Task: estimate the r²SCAN+rVV10 result for Tl3UGe2Se6 [C2/m].
Answer: energy above the convex hull 29 meV/atom, cohesive energy E$_{c}$ 3.78 eV per atom, ρ 7.45 g cm⁻³ and heat of formation with spin-orbit effects included -0.634 eV per atom